* Cr2 O6 V1 Zn1 [P1]: r2SCAN+U and HSE06 (remark: signs depend on the cell's orientation) piezoelectric coefficient e21 -0.27 C/m², piezoelectric coefficient e22 0.63 C/m², piezoelectric coefficient e23 -0.02 C/m², piezoelectric coefficient e24 -0.62 C/m², piezoelectric coefficient e25 0.01 C/m², piezoelectric coefficient e26 -0.30 C/m²